{"compound": "YPtSi", "space_group": "Pnma", "method": "DFT (r2SCAN)", "plasma energy ħω_p [eV]": 4.03, "√⟨v_F²⟩ [×10⁵ m/s]": 5.36, "ρ·λ [×10⁻¹⁶ Ω m²]": 17.1, "smallest principal plasma frequency [eV]": 3.32, "maximum plasma frequency [eV]": 5.06, "ρλ product along the best axis [×10⁻¹⁶ Ω m²]": 10.7}
{"compound": "TlAuPaTe3", "space_group": "P21/m, no. 11", "method": "r2SCAN+rVV10 shifted to the HSE06 gap", "theoretical absorption onset relative to the band gap [eV]": 0.11, "direct optical absorption onset E_onset at 10 μm⁻¹ [eV]": 2.22, "direct absorption coefficient at 589 nm [per μm]": 7.5, "ideal solar cell efficiency η (thickness L = 0.5 μm, direct absorption) [%]": 28.3}
{"compound": "KBe2(BO3)F2", "space_group": "R32", "method": "DFT (r2SCAN)", "oxygen electric field gradient (V_zz) [×10²¹ V/m²]": 5.94, "asymmetry parameter of the electric field gradient at O": 0.62, "unsigned quadrupole coupling constant (QCC) of O [MHz]": 3.68, "maximum oxygen nuclear quadrupole resonance (NQR) frequency [MHz]": 1.03, "fluorine electric field gradient (V_zz) [×10²¹ V/m²]": 5.17, "asymmetry parameter of the electric field gradient at F": 0.00}
{"compound": "Na2SrMnBr8", "space_group": "P2/m, no. 10", "method": "r2SCAN+U+rVV10", "hole eff. mass (in-plane) [m_0]": 1.4, "hole density-of-states effective mass [m_0]": 0.66, "effective valence band density of states (300 K) [cm^-3]": 1.4e+19, "ΔE to next VB (same spin) [eV]": 0.18, "splitting between the highest spin-up and highest spin-down valence states [eV]": 0.12}
{"compound": "Y4As2TeSe", "space_group": "P2/m, no. 10", "method": "r2SCAN+rVV10", "remark": "metallic, and in good metals electrons carry most of the heat", "Pugh's ratio B/G": 1.57, "compressional wave velocity [km/s]": 4.99, "shear-wave speed c_s [km/s]": 2.93, "average sound velocity [km/s]": 3.25, "Θ_D [K]": 329, "minimal lattice thermal conductivity (k_min) [W/m·K]": 0.70}
{"compound": "LaAg3Al2", "space_group": "Cmcm", "method": "DFT (r2SCAN)", "interband contribution to ε_2 at 3 eV": 14, "interband contribution to ε_2 at 5 eV": 6.5}
{"compound": "Sr3Pd4Sn4", "space_group": "C2/m, no. 12", "method": "DFT (r2SCAN)", "plasma energy ħω_p [eV]": 3.77, "√⟨v_F²⟩ [×10⁵ m/s]": 5.61, "ρ·λ [×10⁻¹⁶ Ω m²]": 20.4, "smallest principal plasma frequency [eV]": 2.39, "maximum plasma frequency [eV]": 4.58, "ρλ product along the best axis [×10⁻¹⁶ Ω m²]": 14.3}
{"compound": "BaRuN3", "space_group": "C2/m, no. 12", "method": "PET-OMAD-S (machine-learned potential)", "Θ_D (elastic) [K]": 241.6}
{"compound": "InSiP3", "space_group": "Pnma, no. 62", "system": "indium monovacancy (V_{In}), in the growth regime where the defect forms most readily", "method": "r2SCAN with HSE06 band edges", "remark": "further charges may be stable", "formation energy E_f of the defect with charge 0 for a Fermi level at the top of the valence band [eV]": 1.75, "formation energy E_f of the defect with charge -1 for a Fermi level at the top of the valence band [eV]": 1.76, "formation energy E_f of the defect with charge -2 for a Fermi level at the top of the valence band [eV]": 1.82, "formation energy E_f of the defect with charge -3 for a Fermi level at the top of the valence band [eV]": 1.96}
{"compound": "Ca2Ti7O16", "space_group": "R-3", "system": "electrons", "method": "r2SCAN + spin-orbit coupling", "remark": "The electrons are so heavy that they may hop rather than move in bands, which the calculation assumes", "Seebeck coefficient at 600 K and a carrier concentration of 1e+18 cm⁻³ [μV K⁻¹]": -857, "Seebeck coefficient at 600 K and a carrier concentration of 1e+19 cm⁻³ [μV K⁻¹]": -659, "Seebeck coefficient at 600 K and a carrier concentration of 1e+20 cm⁻³ [μV K⁻¹]": -460, "Seebeck coefficient at 600 K and a carrier concentration of 1e+21 cm⁻³ [μV K⁻¹]": -261}
{"compound": "BaSr2CaAu", "space_group": "P4/mmm, no. 123", "method": "DFT (r2SCAN)", "modulus of rigidity [GPa]": 10.7, "E-modulus [GPa]": 27.4, "Poisson's ratio (μ)": 0.27, "volumetric mass density [g/cm^3]": 3.96, "hydrostatic bulk modulus [GPa]": 20.1, "elastic anisotropy (universal index)": 0.10}
{"compound": "beta-gallium sesquiselenide", "method": "WC", "theoretical band gap E_g [eV]": 1.05, "measured": "band gap 1.98 eV (β, 300 K, indirect, optical absorption)"}
{"compound": "KHgAlF6", "space_group": "P-31c", "method": "hybrid DFT (HSE06)", "theoretical band gap E_g [eV]": 5.28}
{"compound": "thallium metaperiodate", "space_group": "I41/a, no. 88", "system": "hole transport", "method": "r2SCAN + spin-orbit coupling", "Seebeck coefficient at 300 K and a carrier concentration of 1e+18 cm⁻³ [μV K⁻¹]": 744, "Seebeck coefficient at 300 K and a carrier concentration of 1e+19 cm⁻³ [μV K⁻¹]": 546, "Seebeck coefficient at 300 K and a carrier concentration of 1e+20 cm⁻³ [μV K⁻¹]": 348, "Seebeck coefficient at 300 K and a carrier concentration of 1e+21 cm⁻³ [μV K⁻¹]": 150}
{"compound": "Hf2GaN", "space_group": "R3m, no. 160", "method": "DFT (r2SCAN)", "ΔE_f [eV/atom]": -1.19}
{"compound": "HfTiNbPt", "space_group": "P4mm, no. 99", "method": "DFT (r2SCAN)", "DOS(E_F) [per eV per atom]": 0.77}
{"compound": "UTeI", "space_group": "Pmmn, no. 59", "method": "r2SCAN+rVV10", "in-plane electron mass [m_0]": 0.68, "density of states effective mass for electrons [m_0]": 1.1, "conduction-band effective DOS at 300 K [cm^-3]": 3e+19, "energy difference from the first conduction band to the next with the same spin [eV]": 0.00, "hole effective mass m_p* [m_0]": 3.9, "hole eff. mass (in-plane) [m_0]": 2.6}
{"compound": "a-SiO2/mostly crystalline HfO2 interface with a 75/25 Sc/Bi mixed-oxide layer", "method": "r2SCAN with HSE06's opening", "remark": "a learned potential made the glass", "theoretical E_g(slab) [eV]": 4.745}
{"compound": "HfTa3Mn8", "space_group": "P3m1, no. 156", "method": "DFT (r2SCAN)", "bulk elastic modulus [GPa]": 100}
{"compound": "BiCrSnO6", "space_group": "P42nm, no. 102", "method": "r2SCAN+U", "root mean square atomic displacement (Bi, ∥ c, 298 K) [Å]": 0.048, "root mean square atomic displacement (Bi, ⊥ c, 298 K) [Å]": 0.057, "root mean square atomic displacement (Cr, ∥ c, 298 K) [Å]": 0.051, "root mean square atomic displacement (Cr, ⊥ c, 298 K) [Å]": 0.058, "root mean square atomic displacement (Sn, ∥ c, 298 K) [Å]": 0.049, "root mean square atomic displacement (Sn, ⊥ c, 298 K) [Å]": 0.058}
{"compound": "Hf3Si2", "space_group": "P4/mbm", "system": "+1% biaxial strain in the (001) plane", "method": "DFT (PBEsol)", "lowest zone-centre optic mode frequency (negative when imaginary) [cm⁻¹]": 97.65}
{"compound": "HgTeO4", "space_group": "P2/c, no. 13", "method": "HSEsol", "low-frequency dielectric constant": 8.7}
{"compound": "CuAuO2", "space_group": "P63/mmc", "method": "DFT (r2SCAN)", "ρλ product along the least favorable axis [×10⁻¹⁶ Ω m²]": 23.0, "degree of transport spin polarisation [%]": -9}
{"compound": "I41/amd BaCu2O2(100)/Pmc21 InGaN2(010) [wurtzite (10-10)] interface", "method": "r2SCAN+rVV10", "work of separation (WoS) [J/m²]": 1.58, "shortest nearest-neighbour distance across the interface [Å]": 1.88, "interfacial dipole shift [eV]": -1.27}
{"compound": "La2Ni2Zn", "space_group": "P4/mbm, no. 127", "method": "DFT (r2SCAN)", "L*": 82, "a* value": -1, "CIELAB yellow-blue coordinate b*": 1, "metric chroma C*_ab": 1}
{"compound": "YCo5Ga7", "space_group": "Imm2, no. 44", "method": "DFT (r2SCAN)", "bulk elastic modulus [GPa]": 131}
{"compound": "sodium potassium fluorosilicate", "space_group": "Pnma, no. 62", "method": "DFT (r2SCAN)", "magnetic moment per atom [μB/atom]": 0.00}
{"compound": "2H-AgInO2", "space_group": "P63/mmc", "method": "HSE06 + spin-orbit coupling", "intrinsic Seebeck coefficient along the a axis at 900 K [μV K⁻¹]": -470, "Seebeck coefficient S_c of the undoped material at 900 K [μV K⁻¹]": -700}
{"compound": "Mn2PtTe6", "space_group": "P-31m", "method": "r2SCAN+rVV10", "Mn 3d contribution to N(E_F) in states per eV per Mn atom": 0.26, "Pt 5d contribution to N(E_F) in states per eV per Pt atom": 0.15, "Te 5s contribution to N(E_F) in states per eV per Te atom": 0.014, "Te 5p contribution to N(E_F) in states per eV per Te atom": 0.42}
{"compound": "Sc6CuC4", "space_group": "Cmcm, no. 63", "method": "DFT (r2SCAN)", "interband contribution to ε_2 at 0.5 eV": 11, "interband contribution to ε_2 at 0.75 eV": 18, "interband contribution to ε_2 at 1 eV": 21, "interband contribution to ε_2 at 1.25 eV": 18, "interband contribution to ε_2 at 1.5 eV": 15, "interband contribution to ε_2 at 2 eV": 15}
{"compound": "Cd2Zn2TeSe3", "space_group": "C2, no. 5", "system": "gap: G0W0, wavelength: 589, thickness: 500", "method": "r2SCAN with spin-orbit coupling, by independent particles and with the shift to G0W0's gap", "spread in the absorption edge across light polarizations with SOC [eV]": 0.00, "maximum theoretical photovoltaic efficiency of a 500 nm thick absorber layer including spin-orbit coupling [%]": 22.3, "high-frequency dielectric constant in the independent-particle approximation with spin-orbit coupling": 6.32}
{"compound": "Ti4C2AsTe", "space_group": "P-6m2, no. 187", "method": "DFT (r2SCAN)", "ε_1 at 633 nm": 3.5, "imaginary part of the relative permittivity at 633 nm": 16}